Calculated properties

- Na2Al2Te3S in Cmcm: r2SCAN magnetic moment 0.00 μB/formula unit
- TiCr3Ga2C2 in P3m1: r2SCAN magnetic moment 0.00 μB/formula unit
- UPS in I4/mmm: r2SCAN magnetic moment 2.11 μB/formula unit
- Zr2(CN2)N2 in P-3m1: r2SCAN+rVV10 magnetic moment 0.00 μB/formula unit